Calculations on CoCuF6 (P2/c, #13) with r²SCAN+U yield a cell volume of 184.0 Å³ and a number of atoms in the cell of 16.
With PBE+D3(BJ), we obtain for HfSSe (Pm, #6) a cell volume (12 atoms) of 275.0 Å³.